HSE06 predicts that Lu on Hf's site next to W on Hf's site in monoclinic HfO2 (P21/c) has a binding energy (positive if they attract) (Fermi level at the host's own trapped hole's level) of 0.07 eV, a binding energy (positive if they attract) (Fermi level at mid-gap) of 0.53 eV and a binding energy (positive if they attract) (between neutral defects) of 3.31 eV.